Calculated properties

LaZn3Si2 in C2/m; r2SCAN meta-GGA; elastic shear modulus: 26.9 GPa; E: 72.5 GPa; Poisson's ratio σ: 0.35; ρ: 5.87 g/cm^3; B: 77.2 GPa; universal anisotropy factor AU: 0.96
Ba2CuAsO in P21/m; r²SCAN+rVV10; elastic shear modulus: 29.8 GPa; E: 76.0 GPa; Poisson's ratio σ: 0.28; ρ: 5.89 g/cm^3; B: 55.8 GPa; universal anisotropy factor AU: 0.23
CaAgVO4 in Pnma; r2SCAN meta-GGA; elastic shear modulus: 33 GPa; E: 84 GPa
Zr5ZnBi3 in P63/mcm; r2SCAN meta-GGA; elastic shear modulus: 64.7 GPa; E: 162 GPa; Poisson's ratio σ: 0.25; ρ: 9.58 g/cm^3; B: 109 GPa; universal anisotropy factor AU: 0.09
Cs4CuAlTe4 in I222; r2SCAN meta-GGA; elastic shear modulus: 6 GPa; E: 15 GPa
CaAu2ZnAl2 in P-3m1; r2SCAN meta-GGA; elastic shear modulus: 31.3 GPa; E: 82.9 GPa; Poisson's ratio σ: 0.32; ρ: 7.88 g/cm^3; B: 72.2 GPa; universal anisotropy factor AU: 0.99
Ti4N in Pm-3m; r2SCAN meta-GGA; elastic shear modulus: 88.8 GPa; E: 226 GPa; Poisson's ratio σ: 0.27; ρ: 4.75 g/cm^3; B: 164 GPa; universal anisotropy factor AU: 0.11
Cs2TeBrClF4 in P21/c; r2SCAN meta-GGA; elastic shear modulus: 5 GPa; E: 13 GPa
Cs2Ca2BiSb in Pmma; r²SCAN+rVV10; elastic shear modulus: 9 GPa; E: 23 GPa
Ba4Bi3MgO12 in Im-3m; r2SCAN meta-GGA; elastic shear modulus: 74.9 GPa; E: 186 GPa; Poisson's ratio σ: 0.24; ρ: 7.53 g/cm^3; B: 118 GPa; universal anisotropy factor AU: 0.02
Pd5Ag5Au2 in C2/m; r2SCAN meta-GGA; elastic shear modulus: 43.4 GPa; E: 118 GPa; Poisson's ratio σ: 0.36; ρ: 12.5 g/cm^3; B: 143 GPa; universal anisotropy factor AU: 1.1
SrCu2O3 in Cmmm; r2SCAN meta-GGA; elastic shear modulus: 52.3 GPa; E: 135 GPa; Poisson's ratio σ: 0.29; ρ: 5.51 g/cm^3; B: 89.5 GPa; universal anisotropy factor AU: 3.3
Sr2GaSnBi in Pmmn; r²SCAN+rVV10; elastic shear modulus: 16.6 GPa; E: 43.2 GPa; Poisson's ratio σ: 0.30; ρ: 5.78 g/cm^3; B: 35.4 GPa; universal anisotropy factor AU: 1.3
LaIr2Zn2B in P4/mmm; r2SCAN meta-GGA; elastic shear modulus: 97.8 GPa; E: 242 GPa; Poisson's ratio σ: 0.24; ρ: 11.2 g/cm^3; B: 151 GPa; universal anisotropy factor AU: 0.45
K2Zn(SeO4)2·6H2O in P21/c; r2SCAN meta-GGA; elastic shear modulus: 11.1 GPa; E: 29.4 GPa; Poisson's ratio σ: 0.32; ρ: 2.61 g/cm^3; B: 26.7 GPa; universal anisotropy factor AU: 0.47
Mg3GaN in Pm-3m; DFT (PBEsol); elastic shear modulus: 55 GPa; E: 133 GPa
Ba2Pd4CuGa3 in P-4m2; r2SCAN meta-GGA; elastic shear modulus: 18.3 GPa; E: 50.8 GPa; Poisson's ratio σ: 0.39; ρ: 7.74 g/cm^3; B: 77.2 GPa; universal anisotropy factor AU: 0.97
Ni2IrSi in Fmmm; r2SCAN meta-GGA; elastic shear modulus: 103 GPa; E: 272 GPa; Poisson's ratio σ: 0.32; ρ: 12 g/cm^3; B: 255 GPa; universal anisotropy factor AU: 0.10
C8H18O12U in P-1; r²SCAN+rVV10; elastic shear modulus: 8.8 GPa; E: 22.5 GPa; Poisson's ratio σ: 0.28; ρ: 2.52 g/cm^3; B: 15.2 GPa; universal anisotropy factor AU: 1.8
MnPdPtIn in I-4m2; r2SCAN meta-GGA; elastic shear modulus: 28.8 GPa; E: 81.4 GPa; Poisson's ratio σ: 0.41; ρ: 12 g/cm^3; B: 153 GPa; universal anisotropy factor AU: 25
Sc4CuC2S in P-6m2; r2SCAN meta-GGA; elastic shear modulus: 54.6 GPa; E: 141 GPa; Poisson's ratio σ: 0.29; ρ: 3.99 g/cm^3; B: 113 GPa; universal anisotropy factor AU: 0.52
SrCu3Ga2 in Cmcm; r2SCAN meta-GGA; elastic shear modulus: 34.8 GPa; E: 90.9 GPa; Poisson's ratio σ: 0.30; ρ: 6.59 g/cm^3; B: 76.4 GPa; universal anisotropy factor AU: 0.24
Ti2Ni3Zn in P-3m1; r2SCAN meta-GGA; elastic shear modulus: 56.3 GPa; E: 152 GPa; Poisson's ratio σ: 0.35; ρ: 7.35 g/cm^3; B: 172 GPa
PdPt7 in Fm-3m; r2SCAN meta-GGA; elastic shear modulus: 59.6 GPa; E: 166 GPa; Poisson's ratio σ: 0.39; ρ: 20.1 g/cm^3; B: 254 GPa